Calculated properties

With r²SCAN+U, we obtain for Ba3ScNp2O9 in Cm a Ba 5p electron count per atom (filled states) of 5.9, an occupied Ba 5p band centre relative to the VBM of -12.62 eV, a Sc 3d electron count per atom (filled states) of 1.2, an occupied Sc 3d band centre relative to the VBM of -3.58 eV, a Np 6d electron count per atom (filled states) of 1.6 and an occupied Np 6d band centre relative to the VBM of -4.19 eV. With r²SCAN+rVV10, we obtain for ordered Cs1.5K0.5HgCl4 in P-3m1 a Cs 5p electron count per atom (filled states) of 6.0, an occupied Cs 5p band centre relative to the VBM of -6.36 eV, a K 3p electron count per atom (filled states) of 6.0, an occupied K 3p band centre relative to the VBM of -11.19 eV, a Hg 5d electron count per atom (filled states) of 10 and an occupied Hg 5d band centre relative to the VBM of -4.99 eV. With DFT-r2SCAN, we obtain for Y2RuIr3P4 in P-4m2 a P 3p electron count per atom (filled states) of 3.5 and a band center ε_3p − EF of occupied P states of -5.48 eV. With DFT-r2SCAN, we obtain for CaRh3GaGe in P-6m2 a Rh 4d electron count per atom (filled states) of 8.5, a band center ε_4d − EF of occupied Rh states of -2.31 eV, a Ga 4s electron count per atom (filled states) of 1.2, a band center ε_4s − EF of occupied Ga states of -6.99 eV, a Ga 4p electron count per atom (filled states) of 2.2 and a band center ε_4p − EF of occupied Ga states of -3.21 eV.